First-principles data

compound, symmetry, functional, result
TiCs2F2I4, "C2/m, #12", PET-MAD-S 1.6 (machine-learned potential), volume of the conventional unit cell 695.7 Å³; number of formula units Z 2
Zr2Co2In, P4/mbm, MACE-MPA-0 (machine-learned potential), unit-cell volume 170.2 Å³; number of atoms in the cell 10
Ru2Ta2CN3, "C2/m, #12", GGA-PBE, unit cell volume 169.0 Å³; number of atoms in the cell 16
Nb4HfC2N3, "R-3m, #166", PET-MAD-S 1.6 (machine-learned potential), "volume of the conventional unit cell (hexagonal axes, Z = 3) 336.9 Å³"
L12 GaFe3, "Pm-3m, #221", GGA-PBEsol, volume of the conventional unit cell (Z = 1) 47.36 Å³
ScY3O6, "R3, #146", AM05, unit cell volume (hexagonal axes) 407.9 Å³; number of atoms in the cell 30
PbSn7Ir4, "P-43m, #215", PET-MAD-S 1.6 (machine-learned potential), cell volume 263.0 Å³; number of formula units Z 1; volume per atom 21.92 Å³
K3H2F, "I4/mmm, #139", MS0, volume of the unit cell (Z = 2) 253.9 Å³
Sr2CdSb2, Cmc21, PET-MAD-S 1.6 (machine-learned potential), unit cell volume (20 atoms) 674.9 Å³; volume per atom 33.75 Å³
Cu2ThP2, "Pnma, #62", r²SCAN, cell volume V (20 atoms) 342.0 Å³
BaSr2P2O8, "R-3m, #166", r²SCAN, unit cell volume (hexagonal axes) 520.6 Å³; number of formula units Z 3; volume per atom 13.35 Å³
RbZnI3, C2/m, GGA-PBEsol, volume of the unit cell 812.2 Å³; number of atoms in the cell 20
ZrMg, "P4/nmm, #129", r²SCAN, cell volume (4 atoms) 92.05 Å³
ordered Zr0.5Ti0.5V2Mo3, "C2/m, #12", mBEEF, cell volume (24 atoms) 359.7 Å³; volume per atom 14.99 Å³
ZnBa2PN, "C2/m, #12", r²SCAN+rVV10, volume of the unit cell (Z = 4) 526.0 Å³; volume per atom 26.30 Å³
SnPbK2GeSe4, "Cm, #8", PET-MAD-S 1.6 (machine-learned potential), volume of the unit cell (Z = 2) 537.2 Å³